DFT results

AuNCO in R-3, no. 148, at 4 GPa by r2SCAN => lowest optical phonon at the zone centre (negative if imaginary) 19.69 cm⁻¹, mean electronic relative permittivity 4.683, long-wavelength refractive index (mean over directions) 2.164, birefringence (extraordinary less ordinary index) 0.262